Calculated properties

Formula	Symmetry	Method	Remark	Magnetic moment [μB/formula unit]
MnPtAgGe (manganese platinum silver germanide)	F4̄3m, #216	SCAN	another spin order may be lower	4.38
Mg₃Ni₂₀P₆ (magnesium nickel phosphide)	Fm3̄m, #225	r2SCAN	-	0.00